Simulation summary

Ca2ZnP2 (space group Cmc21); strained cells' levels (r2SCAN, without spin-orbit coupling); conduction-band deformation potential: 3.6 eV
orthorhombic SrGa2S4 (space group Cccm, no. 66); strained cells' levels (r2SCAN, without spin-orbit coupling); conduction-band deformation potential: 0.8 eV